Computed values

Within r²SCAN, CoNiGa$_2$ (space group P4/mmm) is found to have a net magnetic moment of 0.22 μB per atom.